monoclinic C₆H₁₆Cl₄N₂Pb (P2₁/c); r2SCAN+rVV10; elastic constant (C11): 25.3 GPa; elastic constant (C12): 11.6 GPa; elastic constant (C13): 13.0 GPa; elastic constant (C22): 21.6 GPa; elastic constant (C23): 14.4 GPa; elastic constant (C33): 29.3 GPa
cubic Pd₇La (Fm3̄m); r2SCAN; shear modulus: 38.9 GPa; Young's modulus: 107 GPa; Poisson ratio: 0.38; density: 11.1 g/cm³; hydrostatic bulk modulus: 146 GPa; universal anisotropy index: 2.1